Simulation summary

| crystal | space group | functional | result |
|---|---|---|---|
| Mg₅AuZn₄ | P4/mmm, tetragonal | r²SCAN | average atomic basin volume of magnesium from Bader analysis 6.2 Å^3; average atomic basin volume of gold from Bader analysis 30.9 Å^3; average atomic basin volume of zinc from Bader analysis 28.0 Å^3 |
| Ni9Zn2Ga | P4/mmm | r²SCAN | average atomic basin volume of nickel from Bader analysis 11.2 Å^3; average atomic basin volume of zinc from Bader analysis 10.4 Å^3; average atomic basin volume of gallium from Bader analysis 10.9 Å^3 |
| CaAl₉ZrO₁₅(BO₃) | P6₃/m, hexagonal | r²SCAN | average atomic basin volume of calcium from Bader analysis 12.6 Å^3; average atomic basin volume of aluminum from Bader analysis 3.2 Å^3; average atomic basin volume of zirconium from Bader analysis 9.3 Å^3; average atomic basin volume of boron from Bader analysis 1.5 Å^3; average atomic basin volume of oxygen from Bader analysis 12.6 Å^3 |
| TiFe₄Pt | F-43m, cubic | r²SCAN | average atomic basin volume of titanium from Bader analysis 10.0 Å^3; average atomic basin volume of iron from Bader analysis 11.9 Å^3; average atomic basin volume of platinum from Bader analysis 20.6 Å^3 |
| ScMgAl | P6₃/mmc, hexagonal | r²SCAN | average atomic basin volume of scandium from Bader analysis 14.2 Å^3; average atomic basin volume of magnesium from Bader analysis 7.2 Å^3; average atomic basin volume of aluminum from Bader analysis 40.2 Å^3 |
| CuAu2PS4 | P1 | r²SCAN | average atomic basin volume of copper from Bader analysis 13.2 Å^3; average atomic basin volume of gold from Bader analysis 23.5 Å^3; average atomic basin volume of phosphorus from Bader analysis 11.2 Å^3; average atomic basin volume of sulfur from Bader analysis 23.0 Å^3 |
| La3Ti2O4N3 | Immm | r²SCAN | average atomic basin volume of lanthanum from Bader analysis 18.3 Å^3; average atomic basin volume of titanium from Bader analysis 6.9 Å^3; average atomic basin volume of oxygen from Bader analysis 13.0 Å^3; average atomic basin volume of nitrogen from Bader analysis 12.9 Å^3 |
| La₅TaN₆ | C2/m, monoclinic | r²SCAN | average atomic basin volume of lanthanum from Bader analysis 19.9 Å^3; average atomic basin volume of tantalum from Bader analysis 11.1 Å^3; average atomic basin volume of nitrogen from Bader analysis 14.6 Å^3 |